Computed values

Crystal	Space group	Theory	Result
BaPdO3	P63mc	PBEsol	conventional cell volume (10 atoms) 148.1 Å³; volume per atom 14.81 Å³
Sn<sub>2</sub>RbBrCl<sub>4</sub>	I4/mcm, no. 140	r2SCAN+rVV10	volume of the conventional unit cell (32 atoms) 947.5 Å³